Crystal, Space group, Case, Theory, Result
hexagonal Ti₅Co(101̄0) surface, P6₃/mmc, d_slab = 4.7 Å, r²SCAN, mean distance to the nearest neighbour 2.446 Å; distance between the film's outermost nuclei 3.142 Å; shortest distance between two atoms 2.405 Å
orthorhombic iron monoaluminide (FeAl), Imma, +3% biaxial (001) strain at constant perpendicular cell length, r²SCAN, mean distance to the nearest neighbour 2.513 Å; shortest distance from Fe to its first shell of neighbours 2.420 Å; longest distance from Fe to its first shell of neighbours 3.228 Å
monoclinic Sc₂Au₆In(010) surface, C2/m, d_slab = 15.0 Å, r²SCAN, mean distance to the nearest neighbour 2.877 Å; distance between the film's outermost nuclei 12.80 Å; shortest distance between two atoms 2.856 Å
monoclinic Ti₂Al₂C₃, C2/m, sheared by +6.75% between the [001] and [010] axes, r²SCAN, mean distance to the nearest neighbour 2.035 Å; shortest distance from Ti to its first shell of neighbours 2.069 Å; longest distance from Ti to its first shell of neighbours 2.266 Å
hexagonal copper germanide (Cu₃Ge), P6₃/mmc, "(101̄1) facet, d_slab = 12.2 Å", r²SCAN, mean distance to the nearest neighbour 2.489 Å; distance between the film's outermost nuclei 11.26 Å; shortest distance between two atoms 2.431 Å
monoclinic Cd₃ZnSe₃Te(010) surface, Cm, d_slab = 6.4 Å, HSE06, mean distance to the nearest neighbour 2.550 Å; distance between the film's outermost nuclei 4.916 Å; shortest distance between two atoms 2.397 Å
cubic perovskite rubidium magnesium chloride, -, +1% biaxial (110) strain at constant perpendicular cell length, r²SCAN, mean distance to the nearest neighbour 2.723 Å; shortest distance from Rb to its first shell of neighbours 3.540 Å; longest distance from Rb to its first shell of neighbours 3.575 Å
monoclinic Na₂BiFeO₄, P2/m, same cell size and shape as Na₂TlFeO₄, r²SCAN, mean distance to the nearest neighbour 2.176 Å; mean distance from the Bi site to its 6 nearest neighbours 2.307 Å
tetragonal Ir₂AgAuSn₈, I4/mmm, sheared by +4.5% between the [001] and [100] axes, r²SCAN, mean distance to the nearest neighbour 2.776 Å; shortest distance from Au to its first shell of neighbours 2.841 Å; longest distance from Au to its first shell of neighbours 2.915 Å
Ta8Zn, I4/mmm, "(100) surface, 9.6 Å film", r²SCAN, mean distance to the nearest neighbour 2.759 Å; distance between the film's outermost nuclei 7.762 Å; shortest distance between two atoms 2.724 Å
cubic Ta₂CrRu, Fm3̄m, same cell size and shape as Ta₂WRu, r²SCAN, mean distance to the nearest neighbour 2.765 Å; mean distance from the Cr site to its 8 nearest neighbours 2.765 Å
tetragonal Ni₃Cu(110) surface, P4/mmm, d_slab = 3.5 Å, r²SCAN, mean distance to the nearest neighbour 2.369 Å; distance between the film's outermost nuclei 1.773 Å; shortest distance between two atoms 2.338 Å
BaGe2, R-3m, on the lattice of SrGe2, r²SCAN, mean distance to the nearest neighbour 2.798 Å; mean distance from the Ba site to its 8 nearest neighbours 3.274 Å
monoclinic KAg₂PO₃S, Cm, same cell size and shape as KNa₂PO₃S, r²SCAN, mean distance to the nearest neighbour 1.962 Å; mean distance from the Ag site to its 3 nearest neighbours 2.387 Å
SnSSe, I212121, on the lattice of GeSSe, r²SCAN, mean distance to the nearest neighbour 2.434 Å; mean distance from the Sn site to its 4 nearest neighbours 2.452 Å
monoclinic Y₈Zn₂In(010) surface, C2/m, d_slab = 7.7 Å, r²SCAN, mean distance to the nearest neighbour 3.025 Å; distance between the film's outermost nuclei 5.751 Å; shortest distance between two atoms 2.973 Å